First-principles data

YbPd5Al2 [I4/mmm] | r2SCAN | density of states at the Fermi level 0.85 per eV per atom
Y2Rh4Zn2B [I4/mmm] | r2SCAN | density of states at the Fermi level 0.44 per eV per atom
Cs2NaNiBr6 [P-3m1] | r2SCAN+U+rVV10 | density of states at the Fermi level 0.24 per eV per atom
MoMnInC [P-3m1] | r2SCAN | density of states at the Fermi level 0.31 per eV per atom
Ti2CrNi [Fm-3m] | r2SCAN | density of states at the Fermi level 0.51 per eV per atom
BaGa2Sb2 [R-3m] | r2SCAN+rVV10 | density of states at the Fermi level 0.006 per eV per atom
CaMn4S8 [R-3m] | r2SCAN | density of states at the Fermi level 0.31 per eV per atom
In3Si23 [Pm-3n] | r2SCAN | density of states at the Fermi level 0.21 per eV per atom
La6Ni2Ga [Immm] | r2SCAN | density of states at the Fermi level 0.77 per eV per atom
ScMgZrZn [P4mm] | r2SCAN | density of states at the Fermi level 0.51 per eV per atom
LaHfZn17 [R3m] | r2SCAN | density of states at the Fermi level 0.18 per eV per atom
YCo2Al3 [Cmcm] | r2SCAN | density of states at the Fermi level 0.60 per eV per atom
Ca6PdSi2 [P-62m] | r2SCAN | density of states at the Fermi level 0.72 per eV per atom
Ti2MoMn [P4/mmm] | r2SCAN | density of states at the Fermi level 1.24 per eV per atom
AuGe4Te5 [I4/mmm] | r2SCAN+rVV10 | density of states at the Fermi level 0.23 per eV per atom
Ti2FeRh5 [Pbam] | r2SCAN | density of states at the Fermi level 0.62 per eV per atom
CrGeTe4 [Imma] | r2SCAN+rVV10 | density of states at the Fermi level 0.55 per eV per atom
VFeRhGa [F-43m] | r2SCAN | density of states at the Fermi level 0.37 per eV per atom
YPd3Au2 [Cmmm] | r2SCAN | density of states at the Fermi level 0.29 per eV per atom
La2In3Sn [Pmm2] | r2SCAN | density of states at the Fermi level 0.42 per eV per atom
Y2FeAu [P4/mmm] | r2SCAN | density of states at the Fermi level 0.80 per eV per atom
Nb2PtS6 [C2/m] | r2SCAN+rVV10 | density of states at the Fermi level 0.13 per eV per atom
Hf2Ni3Al [P63/mmc] | r2SCAN | density of states at the Fermi level 0.78 per eV per atom
YAuGa3 [I4mm] | r2SCAN | density of states at the Fermi level 0.17 per eV per atom